DFT results

Q: What does HSE06 give for CrSbSe (P21/c)?
A: The computed least direct gap is 0.65 eV and the computed band gap with spin-orbit coupling is 0.65 eV.

Task: estimate the HSE06 result for CaMg4S5 (C2/m, no. 12).
Answer: computed least direct gap 4.50 eV and computed band gap with spin-orbit coupling 4.15 eV

Q: What does HSE06 give for Ag2InGaO4 (P2/m, no. 10)?
A: The computed least direct gap is 1.77 eV and the computed band gap with spin-orbit coupling is 1.67 eV.

Task: estimate the HSE06 result for La3YO6 (R-3, no. 148).
Answer: computed least direct gap 5.38 eV and computed band gap with spin-orbit coupling 5.37 eV

Q: What does HSE06 give for C27H41NO8S (P1, no. 1)?
A: The computed least direct gap is 4.48 eV and the computed band gap with spin-orbit coupling is 4.48 eV.

Task: estimate the HSE06 result for Na3CuBr4 (I-42m, no. 121).
Answer: computed least direct gap 3.57 eV and computed band gap with spin-orbit coupling 3.54 eV

Q: What does HSE06 give for Li3Sc2NpSe6 (C2/m, no. 12)?
A: The computed least direct gap is 1.62 eV.

Task: estimate the r²SCAN result for SrBeNpN3 (P2_1/m, no. 11).
Answer: computed least direct gap 0.93 eV